Computed values

Task: estimate the DFT-PBEsol result for LaCo (P6₃/mmc) (under biaxial strain of +1% in the (0001) plane).
Answer: orbital magnetic moment μ_L of the most magnetic species 0.028 μ_B, energy relative to the unstrained structure 1.507 meV/atom and mean in-plane stress σ_∥ (positive = tensile) 1.287 GPa

Task: estimate the r2SCAN+U result for NaSn₂MoF₈ (P1̄).
Answer: conduction-band effective mass 0.80 mₑ

Task: estimate the r2SCAN+U result for TlPbUCl6 (P-31c).
Answer: m_e* (DOS) 2.0 mₑ, effective density of states in the conduction band at 300 K 7.3e+19 cm^-3, spacing of the two lowest conduction bands in the spin channel of the CBM 0.00 eV, energy distance to the bottom of the conduction band of opposite spin 0.04 eV, hole DOS mass m_dh 12 mₑ and effective density of states in the valence band at 300 K 1e+21 cm^-3

Task: estimate the r2SCAN+rVV10 result for SnGeTe₂ (Pm).
Answer: density of states at the Fermi level with spin-orbit coupling 0.00 per eV per atom

Q: What does evGW0@r2SCAN give for SiSn (P6₃mc)?
A: The calculated minimum direct band gap is 1.018 eV.

Q: What does r2SCAN+rVV10 give for Ac(NO₃)(OH)₂ (P2₁)?
A: The formation energy relative to the convex hull is 0.0 meV/atom, the energy of cohesion is 4.75 eV/atom, the mass per unit volume is 5.31 g/cm^3 and the formation enthalpy with spin-orbit coupling is -1.688 eV/atom.

Q: What does DFT-HSE06 give for Rb₄NaI₅ (Immm)?
A: The calculated band gap E_g is 4.72 eV.

Q: What does DFT-r2SCAN give for Y₂Pd₃ZnAl₄ (P4̄m2)?
A: The second-order elastic constant C11 is 115 GPa, the second-order elastic constant C12 is 107 GPa, the second-order elastic constant C13 is 98.1 GPa, the second-order elastic constant C33 is 142 GPa, the second-order elastic constant C44 is 40.4 GPa and the second-order elastic constant C66 is 34.2 GPa.

Q: What does HSE06+BSE give for a two-dimensional (2D) nanosheet of SnPt₃S₈ (P2/m) (layer number N = 1)?
A: The exciton binding energy (lowest direct state) is 0.646 eV.

Task: estimate the DFT-r2SCAN result for K₂Tl₃NpO₆ (C2/m).
Answer: n(Np 6d) per atom summed over filled states 1.8, band center ε_6d − E_VBM of occupied Np states -3.85 eV, n(Np 5f) per atom summed over filled states 3.5, band center ε_5f − E_VBM of occupied Np states -2.27 eV, n(O 2p) per atom summed over filled states 4.7 and band center ε_2p − E_VBM of occupied O states -2.34 eV

Q: What does OFR2 give for NiAl₄ (I4/m) (under biaxial strain of +1.2% in the (001) plane)?
A: The near-Fermi-level density of states (DOS, window half-width ≈ 0.2 eV) is 0.425 states/eV per atom.

Q: What does DFT-r2SCAN give for Y2ScIn2 (Immm)?
A: The Y 4d partial density of states at the Fermi level per eV per Y atom is 0.68, the Sc 3d partial density of states at the Fermi level per eV per Sc atom is 0.71, the In 5s partial density of states at the Fermi level per eV per In atom is 0.012 and the In 5p partial density of states at the Fermi level per eV per In atom is 0.25.